Simulation summary

Compound, Space group, Theory, Result
Sc3TaO7, C2/m, r²SCAN, volume of the unit cell (44 atoms) 579.9 Å³
BeAg₂GeS₄, I4̄, r²SCAN, cell volume 316.2 Å³; number of formula units Z 2; volume per atom 19.76 Å³
ZrPt2Au, I4/mmm, r²SCAN, cell volume (Z = 2) 135.0 Å³; volume per atom 16.87 Å³
AgNb, Cmmm, PET-OMAD-S (machine-learned potential), volume of the conventional unit cell 67.68 Å³; number of atoms in the cell 4; volume per atom 16.92 Å³
Ti3InAl2, P4/mmm, r²SCAN, volume of the unit cell (Z = 1) 102.0 Å³
ZrCa₃Si₂O₉, P2₁/c, HSE, unit cell volume (60 atoms) 785.4 Å³; volume per atom 13.09 Å³
LiYSe2, Cm, r2SCAN+rVV10, unit cell volume (56 atoms) 1285 Å³
Ag₄ZrY, Cmmm, PET-OMat-S (machine-learned potential), volume of the conventional unit cell 245.1 Å³; number of atoms in the cell 12
Mo₆NbS₈, R3̄, r²SCAN, "unit cell volume (hexagonal axes, Z = 3) 778.5 Å³; volume per atom 17.30 Å³"
Mo₂VS₄, C2/m, GGA-PBEsol, cell volume (14 atoms) 213.8 Å³
TiTaZr₂Si₈, Cm, MACE-MPA-0 (machine-learned potential), volume of the conventional unit cell 374.9 Å³; number of atoms in the cell 24; volume per atom 15.62 Å³
In3PAsSb, Imm2, GGA-PBEsol, cell volume (12 atoms) 351.2 Å³